Computed values

When Ca migration by the vacancy mechanism in Ca2ZrO4 (Pbam) (charge: 2, path: the easiest that leads in all three directions) is calculated with r²SCAN on a learned potential's paths, the migration energy for three-dimensional diffusion is 2.02 eV.

We ran r2SCAN meta-GGA on V2RhIr intermetallic (#65) and found that its (ρλ)_max (worst transport axis) is 17.0 ×10⁻¹⁶ Ω m².

When the (011) surface of hafnium tin carbide (Hf3SnC) (#63) is calculated with r2SCAN meta-GGA, the work function Φ is 3.7 eV.

When substitutional indium on the tantalum site in B-Ta2O5 is calculated with HSE06 hybrid DFT (remark: further charges may be stable), the no-phonon line energy for electron trapping by the defect in charge state -1 is 3.43 eV, the lattice relaxation energy for electron capture by the -1 charge state is 1.65 eV, the average phonon energy for electron capture in charge state -1 is 51 meV, the Huang–Rhys factor S (lower bound, electron capture, q = -1) is 32.6, the classical barrier for electron capture by multiphonon emission at a center of charge -1 is 0.48 eV and the photoluminescence peak energy for radiative recombination of a conduction-band electron with the defect in charge state -1 is 1.78 eV.

We ran optPBE-vdW on silver lanthanum oxide (AgLaO2) (#166) and found that its lowest ω_opt(Γ) (< 0 if imaginary) is 81.45 cm⁻¹.

We ran r²SCAN+rVV10 on InOAt (#59) and found that its shortest In–O distance is 2.15 angstrom and its shortest In–At distance is 2.97 angstrom.

When a two-dimensional structure of Tl3Ga3Se4Te2 is calculated with PET-MAD-S 1.6 (machine-learned potential), the formation enthalpy is -0.4 eV atom⁻¹.

We ran r2SCAN meta-GGA on V3Rh5 (Amm2) (remark: doubtful: the average over energy may be far from the value at the Fermi level itself, and can even change the other way) and found that its electronic DOS in a window of about ±0.2 eV centered on the Fermi energy is 0.948 states/eV per atom.

We ran r²SCAN+rVV10 on lanthanum chloride (La2Cl3) (#12) and found that its me* (15° from c*) is 1.5 m_0, its electron m* (∥ b) is 2.2 m_0 and its conduction-band effective mass at 15° from the a axis is 6.3 m_0.

When the (110) surface of GdCu2O4 (C2/c) (ending in half a plane of Cu over GdO) is calculated with r2SCAN meta-GGA, the work function Φ is 4.9 eV.

When Hf3SSe2Te3 (#156) ((0001) biaxial strain, ε = +0.8%) is calculated with r²SCAN+rVV10, the electronic DOS in a window of about ±0.2 eV centered on the Fermi energy is 0.162 states/eV per atom, the strain energy per atom is 0.955 meV per atom and the average in-plane stress (tensile positive) is 0.883 GPa.

We ran r²SCAN+U on RbFe(HPO3)2 (#186) and found that its effective mass of electrons in the (001) plane is 4.6 m_0.

When lead cadmium tin sulfide (PbCdSnS3) (#156) is calculated with PET-OMAD-S (machine-learned potential) (remark: without LO-TO splitting), the maximum zone-center phonon frequency (no LO-TO splitting) is 258 cm⁻¹.

When KYHgSe3 (Cmcm) is calculated with r²SCAN+rVV10, the energy above hull (E_hull) is 41 meV per atom, the cohesion energy is 3.77 eV atom⁻¹, the calculated density is 5.59 g cm⁻³ and the ΔEf with SOC is -1.425 eV atom⁻¹.

We ran DFT (PBEsol) on Ba6SSe3Te2 (#12) and found that its cell volume per atom is 37 Å³/atom.

We ran HSE06 + SOC on Ag2GeO3 (#36) and found that its thermopower S (undoped, T = 600 K) is -780 μV/K and its thermopower S (undoped, T = 900 K) is -544 μV/K.